Calculated properties

* alpha-SrAl2O4: r²SCAN with HSE06 band edges (remark: only lower bounds) n type limit below conduction band -0.39 eV
* monoclinic HfAs8O18 in C2/c: r²SCAN with HSE06 band edges (remark: only lower bounds) n type limit below conduction band 2.02 eV